At the r²SCAN+U+rVV10 level, monoclinic Cl4 Fe1 Na1 Rb1 [P21] shows an electron mass (along a) of 18 m_e and an electron mass (along b) of 24 m_e.
At the r²SCAN+U level, h-erbium manganite shows an electron mass (in the ab plane) of 0.71 m_e and an electron mass (along c) of 13 m_e.
At the r2SCAN level, trigonal Co1 I1 Na1 O6 [P312] shows an electron mass (in the ab plane) of 13 m_e.
At the r2SCAN level, tetragonal Eu1 Li2 Se4 Si1 [I-42m] shows an electron mass (in the ab plane) of 0.44 m_e and an electron mass (along c) of 0.35 m_e.
At the r2SCAN level, monoclinic Cr1 K1 N1 O9 U1 [P21/c] shows an electron mass (along c) of 7.7 m_e and an electron mass (along b) of 8.3 m_e.
According to r²SCAN+rVV10, triclinic C16H10BrNO2 [P-1] has an electron mass (at 2° from b) of 2.0 m_e and an electron mass (at 13° from a) of 33 m_e.
At the r²SCAN+rVV10 level, tetragonal Ag2 As1 In1 Te4 [I-4] shows an electron mass (in the ab plane) of 0.42 m_e and an electron mass (along c) of 0.30 m_e.
According to r²SCAN+rVV10, triclinic C10H12N6O4S2 [P-1] has an electron mass (at 2° from a) of 1.9 m_e, an electron mass (at 4° from [01−1]) of 5.9 m_e and an electron mass (at 16° from [011]) of 50 m_e.
At the r2SCAN level, triclinic Ag3 O4 Ru1 [P-1] shows an electron mass (at 24° from [111]) of 3.1 m_e, an electron mass (at 15° from [1−1−1]) of 4.5 m_e and an electron mass (at 3° from [01−1]) of 6.5 m_e.
At the r²SCAN+rVV10 level, monoclinic Er2 Rb3 S6 Sm1 [C2/m] shows an electron mass (along b) of 0.49 m_e, an electron mass (along a) of 0.49 m_e and an electron mass (normal to the ab plane) of 0.67 m_e.
According to r²SCAN+rVV10, triclinic Ag1 Cl4 Ru1 [P-1] has an electron mass (at 15° from a) of 2.1 m_e, an electron mass (at 15° from c) of 3.8 m_e and an electron mass (at 9° from the normal to the ac plane) of 21 m_e.
At the r2SCAN level, orthorhombic Ba1 H4 N12 P6 [Fmm2] shows an electron mass (along c) of 0.77 m_e, an electron mass (along b) of 0.80 m_e and an electron mass (along a) of 1.1 m_e.